Crystal	Space group	Theory	Result
SrIrSi	P4/nmm	r2SCAN+rVV10	nearest neighbours (Ir–Si) 2.39 Å; nearest neighbours (Sr–Si) 3.22 Å
Sr2Au2Sb	Immm	r2SCAN+rVV10	nearest neighbours (Au–Au) 2.76 Å; nearest neighbours (Au–Sb) 3.02 Å; nearest neighbours (Sr–Au) 3.21 Å
LiAg2AlF6	Fm-3m	r2SCAN meta-GGA	nearest neighbours (Al–F) 1.81 Å; nearest neighbours (Li–F) 2.00 Å; nearest neighbours (Ag–F) 2.70 Å
Na2MgCl4	Pbam	r2SCAN meta-GGA	nearest neighbours (Mg–Cl) 2.47 Å; nearest neighbours (Na–Cl) 2.78 Å
CaInF5	C2/c	r2SCAN meta-GGA	nearest neighbours (In–F) 2.03 Å; nearest neighbours (Ca–F) 2.20 Å
La3SbI3	I4_132	r2SCAN+rVV10	nearest neighbours (La–Sb) 3.10 Å; nearest neighbours (La–I) 3.33 Å
LiPbF3	R3c	r2SCAN meta-GGA	nearest neighbours (Li–F) 1.94 Å; nearest neighbours (Pb–F) 2.44 Å
Ni3Ga2Te2	R-3m	r2SCAN meta-GGA	nearest neighbours (Ni–Ga) 2.46 Å; nearest neighbours (Ni–Ni) 2.46 Å; nearest neighbours (Ni–Te) 2.50 Å; nearest neighbours (Ga–Te) 3.14 Å
PtAu2Zn6	Fmmm	r2SCAN meta-GGA	nearest neighbours (Zn–Zn) 2.65 Å; nearest neighbours (Au–Zn) 2.67 Å; nearest neighbours (Pt–Zn) 2.69 Å
Ti6TaIn	R-3m	r2SCAN meta-GGA	nearest neighbours (Ti–Ti) 2.73 Å; nearest neighbours (Ti–Ta) 2.76 Å; nearest neighbours (Ti–In) 2.91 Å
Tl2HfO3	P21/m	r2SCAN+rVV10	nearest neighbours (Hf–O) 2.04 Å; nearest neighbours (Tl–O) 2.49 Å
RbPbMn2Br8	P-3	r2SCAN+U+rVV10	nearest neighbours (Mn–Br) 2.44 Å; nearest neighbours (Pb–Br) 2.89 Å; nearest neighbours (Rb–Br) 3.86 Å
C10H24N2O2	P21	r2SCAN+rVV10	nearest neighbours (H–O) 1.00 Å; nearest neighbours (H–N) 1.02 Å; nearest neighbours (C–H) 1.09 Å
CuCo2O4	I41/amd	r2SCAN+U	nearest neighbours (Co–O) 1.91 Å; nearest neighbours (Cu–O) 1.94 Å
CsKCa2Sb2	P4mm	r2SCAN+rVV10	nearest neighbours (Ca–Sb) 3.15 Å; nearest neighbours (Cs–Sb) 3.73 Å; nearest neighbours (K–Sb) 3.74 Å
KCoScCl6	C2	r2SCAN+U+rVV10	nearest neighbours (Co–Cl) 2.45 Å; nearest neighbours (Sc–Cl) 2.49 Å; nearest neighbours (K–Cl) 3.07 Å
NaGaOS	Pmc2_1	r2SCAN meta-GGA	nearest neighbours (Ga–O) 1.83 Å; nearest neighbours (Ga–S) 2.29 Å; nearest neighbours (Na–O) 2.35 Å
K2HgNp3O12	C2/m	r2SCAN meta-GGA	nearest neighbours (Np–O) 1.80 Å; nearest neighbours (Hg–O) 2.00 Å; nearest neighbours (K–O) 2.82 Å
LiAsSeS	Pm	r2SCAN meta-GGA	nearest neighbours (As–S) 2.18 Å; nearest neighbours (As–Se) 2.53 Å; nearest neighbours (Li–S) 2.68 Å
EuNb2V2O11	R-3m	r2SCAN meta-GGA	nearest neighbours (V–O) 1.63 Å; nearest neighbours (Nb–O) 1.89 Å; nearest neighbours (Eu–O) 2.55 Å
TiTa2O6	P4_2/mnm	r2SCAN+U	nearest neighbours (Ta–O) 1.98 Å; nearest neighbours (Ti–O) 2.14 Å
Y3Mg3Zn8	Immm	r2SCAN meta-GGA	nearest neighbours (Zn–Zn) 2.47 Å; nearest neighbours (Mg–Zn) 2.64 Å; nearest neighbours (Y–Zn) 3.04 Å
Mg3Ag8	C2/m	r2SCAN meta-GGA	nearest neighbours (Mg–Ag) 2.87 Å; nearest neighbours (Ag–Ag) 2.88 Å
CsRb2CeCl8	P2/m	r2SCAN+rVV10	nearest neighbours (Ce–Cl) 2.61 Å; nearest neighbours (Cl–Cl) 2.73 Å; nearest neighbours (Rb–Cl) 3.15 Å; nearest neighbours (Cs–Cl) 3.64 Å